{"formula": "Cd2Pb2BiAs3", "sg": "C2", "xc": "DFT-HSE06", "conventional cell volume [Å³]": 512.6, "number of formula units Z": 2, "volume per atom [Å³]": 32.04}
{"formula": "Y2Au5Si3", "sg": "Cmc2_1", "xc": "DFT-r2SCAN", "volume of the conventional unit cell (Z = 4) [Å³]": 746.4}